With PBEsol, we obtain for cubic Au<sub>2</sub>NiAg in F-43m a volume of the conventional unit cell of 246.2 Å³ and a number of formula units Z of 4. With r²SCAN, we obtain for orthorhombic NaCuH<sub>2</sub>Te<sub>2</sub> in Pccm a cell volume V (Z = 2) of 294.6 Å³ and a volume per atom of 24.55 Å³. With PBE, we obtain for delta-TiH<sub>2</sub> a conventional cell volume of 86.58 Å³ and a number of formula units Z of 4. With r²SCAN, we obtain for trigonal Ta<sub>6</sub>C<sub>2</sub>N in P312 a cell volume of 122.4 Å³ and a number of formula units Z of 1. Calculations on BiTaSe4 in Cm with PBE+D3(BJ) yield a unit cell volume (12 atoms) of 299.9 Å³. Calculations on rock-salt PbTe with PBEsol yield a cell volume (Z = 4) of 266.4 Å³ and a volume per atom of 33.30 Å³. Calculations on cubic FeNiSn in F-43m with WC yield a unit-cell volume (Z = 4) of 191.9 Å³ and a volume per atom of 15.99 Å³. Calculations on hexagonal YPO<sub>4</sub> with r²SCAN yield a cell volume V of 255.6 Å³ and a number of formula units Z of 3. Calculations on tetragonal YFeB in P4/nmm with SevenNet-l3i5 (machine-learned potential) yield a cell volume (6 atoms) of 95.98 Å³ and a volume per atom of 16.00 Å³. With r2SCAN+U+rVV10, we obtain for monoclinic Na<sub>2</sub>CuV<sub>2</sub>F<sub>14</sub> in C2 a unit cell volume of 956.1 Å³, a number of atoms in the cell of 76 and a volume per atom of 12.58 Å³. Calculations on Te4O11F2 in C2221 with r²SCAN yield a volume of the unit cell of 762.3 Å³ and a number of atoms in the cell of 68. Calculations on monoclinic In<sub>4</sub>Si<sub>3</sub>GeO<sub>14</sub> in Pm with MACE-MPA-0 (machine-learned potential) yield a unit-cell volume of 274.7 Å³ and a number of atoms in the cell of 22. Calculations on tetragonal Fe<sub>2</sub>HfF<sub>8</sub> in I-42m with PET-OMat-S (machine-learned potential) yield a volume of the unit cell of 268.9 Å³ and a number of formula units Z of 2. Calculations on tetragonal PmCuSi in I4<sub>1</sub>md with r²SCAN yield a volume of the unit cell (12 atoms) of 238.8 Å³. With r2SCAN+rVV10, we obtain for triclinic C<sub>10</sub>H<sub>12</sub>O<sub>2</sub> in P-1 a unit-cell volume (72 atoms) of 656.6 Å³ and a volume per atom of 9.120 Å³. Calculations on orthorhombic GdAlO<sub>3</sub> with rev-vdW-DF2 yield a cell volume V (20 atoms) of 209.4 Å³. With PBEsol, we obtain for NaCuSc2Te4 in P4/mmm a unit cell volume (8 atoms) of 197.5 Å³ and a volume per atom of 24.68 Å³. With r²SCAN, we obtain for rhombohedral Mg<sub>2</sub>YPO<sub>6</sub> in R3 a cell volume (hexagonal axes, Z = 3) of 306.6 Å³. With LDA, we obtain for MgZn3O4 in Pm a cell volume (8 atoms) of 92.15 Å³. Calculations on LuLiO2 in P63/mmc with r²SCAN yield a unit cell volume (Z = 2) of 114.2 Å³. Calculations on TiAl3 in Imm2 with EAM (force field) yield a unit cell volume of 139.1 Å³, a number of atoms in the cell of 8 and a volume per atom of 17.38 Å³. Calculations on monoclinic Cu<sub>4</sub>Ag in C2/m with HSE06 yield a unit-cell volume (Z = 2) of 132.2 Å³ and a volume per atom of 13.22 Å³. With r²SCAN, we obtain for monoclinic Mo<sub>8</sub>P<sub>5</sub> in Pm a unit cell volume (13 atoms) of 185.8 Å³. With PBEsol, we obtain for CoIrAl6 in Cm a cell volume (16 atoms) of 235.8 Å³. Calculations on monoclinic Ga<sub>3</sub>Al<sub>3</sub>N<sub>5</sub>As in Cm with PBE yield a unit cell volume (Z = 2) of 308.2 Å³. Calculations on monoclinic HfTi<sub>3</sub>TaN<sub>4</sub> in Cm with r²SCAN yield a cell volume V (Z = 2) of 200.5 Å³. With PBEsol, we obtain for tetragonal CsAgO in I4/mmm a unit cell volume of 631.5 Å³ and a number of formula units Z of 8. Calculations on Ta2TiSi2C5 in P3m1 with r²SCAN yield a unit-cell volume (Z = 1) of 123.7 Å³. With Stillinger-Weber (force field), we obtain for ordered CdS$_{0.25}$Se$_{0.25}$Te$_{0.5}$ in R3m a cell volume V (hexagonal axes) of 718.4 Å³ and a number of atoms in the cell of 24. Calculations on monoclinic Cu<sub>3</sub>PS<sub>4</sub> in P2<sub>1</sub> with r²SCAN yield a conventional cell volume (Z = 2) of 284.6 Å³. Calculations on orthorhombic CsFeF<sub>6</sub> in Cmmm with r2SCAN+U yield a conventional cell volume of 270.6 Å³, a number of formula units Z of 2 and a volume per atom of 16.91 Å³. With PBEsol, we obtain for Y3AgZn2 in P4/mmm a cell volume of 132.8 Å³ and a number of atoms in the cell of 6.